Calculated properties

| Crystal | Space group | Theory | Calculated band gap [eV] |
|---|---|---|---|
| strontium zirconium fluoride (SrZrF$_{6}$) | Fm$\bar{3}$m | B3LYP | 9.5 |